r²SCAN+rVV10 gives orthorhombic Br4InNa (#19) a per-atom electron population of the occupied In(5s) states of 0.9, an occupied In 5s band centre relative to the VBM of -5.62 eV, a per-atom electron population of the occupied In(5p) states of 1.5, a per-atom electron population of the occupied Br(4p) states of 5.4 and an occupied Br 4p band centre relative to the VBM of -1.26 eV.
r2SCAN meta-GGA gives hexagonal AlCaSn (#194) a Fermi-level density of states g(E_F) in the presence of SOC of 0.11 per eV per atom.
r2SCAN meta-GGA predicts that hexagonal LaSr3 (#194) has an average QTAIM atomic volume of Sr of 36.3 Å^3 and an average QTAIM atomic volume of La of 94.6 Å^3.
r2SCAN meta-GGA gives orthorhombic Mg4Rh (#55) a Rh-site V_zz of -2.54 ×10²¹ V/m² and an EFG asymmetry (Rh) of 0.13.
r2SCAN meta-GGA predicts that Lu2Mo3O12 (Pbcn) has a per-atom electron population of the occupied Lu(5d) states of 1.1, an occupied Lu 5d band centre relative to the VBM of -2.39 eV, a per-atom electron population of the occupied Lu(4f) states of 14, an occupied Lu 4f band centre relative to the VBM of -1.06 eV, a per-atom electron population of the occupied Mo(4d) states of 3.4 and an occupied Mo 4d band centre relative to the VBM of -3.39 eV.
r²SCAN+DMFT at 600 K with a fixed double counting gives rhombohedral Mg4S16Sc3Ti5 (#166) (double counting: fixed, bands: r2scan, kelvin: 600) a magnetic-ion character at the poorer band edge in DMFT, set to 0 if gapless or if a wide band determines the gap of 0.00 %.
HSE06 hybrid DFT gives the (001) facet of monoclinic Ba2O13Ti6 (#12) (top layer O, then Ti (out of BaTi) and O, from the bulk band edges) a surface electron affinity χ of 2.11 eV.
r2SCAN meta-GGA gives ScZrCSe (P-3m1) a free-carrier plasma energy without interband screening of 2.68 eV, a minimum unscreened plasma energy over polarizations of 0.66 eV, a position of the lowest plasmon resonance of 19.38 eV, a total solar absorptance of an opaque surface of 58 %, a VLT (10 nm film) of 39 % and a width of the photon-energy range with hyperbolic dispersion of 0.24 eV.
G0W0 with spin-orbit coupling predicts that orthorhombic AlLuO3 has a computed VBM–CBM gap of 8.70 eV.
r2SCAN meta-GGA gives SrBi6V4O20 (P-1) a Sr-site V_zz of 4.19 ×10²¹ V/m², an EFG asymmetry (Sr) of 0.90, an absolute value of the nuclear quadrupole coupling constant of strontium of 30.9 MHz and a highest Sr NQR frequency of 4.80 MHz.
r²SCAN+rVV10 predicts that P63/m Ba4Ta2O9(10-10) on P3121 Te(10-10) has an ideal work of separation of 0.31 J/m², a minimum atom–atom distance between film and substrate of 1.96 Å and a potential step due to the interface dipole of -1.07 eV.
r2SCAN meta-GGA gives tetragonal GeInPd6 (#123) a mean ε2 over 800–2500 nm (interband only, no Drude term) of 35.
r²SCAN+U (on a learned potential's structures, which DFT didn't relax again where its forces were small, with any size correction from that potential's own relaxations) gives A-site-ordered perovskite Cu3O12Sn4Sr a 3D O vacancy migration barrier of 0.97 eV.
vdW-DF2 predicts that orthorhombic BiIrTe (#31) has a minimum optical phonon frequency ω_min at the Γ point (imaginary modes negative) of 64.18 cm^-1.
PET-OMat-S (machine-learned potential) gives PdPt5Ag2 (Immm) a V/N of 15.9 A^3/atom.
r²SCAN+rVV10 predicts that tetragonal CoHg2Ni (#123) (remark: not the ground state) has a V/N of 15.3 A^3/atom.
DFT (PBEsol) gives rhombohedral Bi2KO6Sc (#146) a bulk modulus of 107 GPa.
HSE06+SOC gives Cd0.0625Mg0.9375S/MgS0.8125Se0.1875 on GaAs(001) an electron barrier from the first layer into the second layer of 0.080 eV, a hole barrier from the first layer into the second layer of -0.262 eV, a computed E_g(first layer) of 4.288 eV and a computed E_g(second layer) of 4.106 eV.
r2SCAN meta-GGA predicts that hexagonal PTi2 (#189) has a mean net atomic charge of Ti from Bader analysis of 1.08 e and a mean net atomic charge of P from Bader analysis of -2.16 e.
r2SCAN meta-GGA gives CaAu2InGa (P4/nmm) a V/N of 22.1 A^3/atom.
HSE06 hybrid DFT predicts that a fluorine dopant on an oxygen site (F(O)) in trigonal MgO5Zn4 (#156) (site 1b at 1/3 2/3 0.22) has a charge-state transition level (0/1+) referenced to the VBM of 2.67 eV and a charge-state transition level (0/1+) under the CBM of 0.05 eV.
r²SCAN+rVV10 predicts that monoclinic Br2ClNY2 (#12) (at 300 K) has a Λ_median of heat-carrying phonons of 25 nm, a v_median of heat-carrying phonons of 2.1 km s⁻¹ and a κ-weighted median phonon relaxation time of 12 ps.
r2SCAN meta-GGA predicts that HfTiTa2Si4 (Pmmm) has an E_form of -0.35 eV atom⁻¹.
r2SCAN meta-GGA predicts that tetragonal Ag5Cu (#123) has a mean ε2 over 800–2500 nm (interband only, no Drude term) of 3.3.
r2SCAN meta-GGA gives ZrOs2 (P63/mmc) a density of states at the Fermi energy of 0.80 per eV per atom.
r2SCAN meta-GGA predicts that orthorhombic BiCl2KO4S (#19) has an elastic modulus c11 of 76.3 GPa, an elastic modulus c12 of 14.4 GPa, an elastic modulus c13 of 12.0 GPa, an elastic modulus c22 of 28.3 GPa, an elastic modulus c23 of 14.9 GPa and an elastic modulus c33 of 36.1 GPa.
r2SCAN meta-GGA gives triclinic C8Nb3Sc6 (#1) (remark: the magnetic order is undecided) a magnetization M of 0.06 μB per atom.
DFT (PBEsol) gives tetragonal Al3Co4Zn (#123) a bulk modulus of 193 GPa.
TM gives neutral interstitial gallium (Ga(i)) in monoclinic As4Ga6PSb (#8) (36-atom cell, from the pure elements) (remark: doubtful: it includes the strain energy of another functional's geometry) a defect formation enthalpy ΔH_f of 1.78 eV.
r2SCAN meta-GGA predicts that orthorhombic Al3PtSr (#62) has a lightness in the CIE L*a*b* color space of 76, an a* value of 0.00, a yellowness (b*) of 2 and a chroma (C*_ab) of 2.
r²SCAN+U predicts that triclinic CrO6Y2Zn (#2) has a per-atom electron population of the occupied Y(4d) states of 1.2, an occupied Y 4d band centre relative to the VBM of -3.45 eV, a per-atom electron population of the occupied Zn(3d) states of 9.9, an occupied Zn 3d band centre relative to the VBM of -4.79 eV, a per-atom electron population of the occupied Cr(3d) states of 3.9 and an occupied Cr 3d band centre relative to the VBM of -3.11 eV.
r2SCAN meta-GGA gives trigonal La2S3Sc (#164) a reflectivity at 450 nm of 14 %, a reflectivity at 550 nm of 40 %, a reflectivity at 633 nm of 63 % and a reflectivity at 650 nm of 65 %.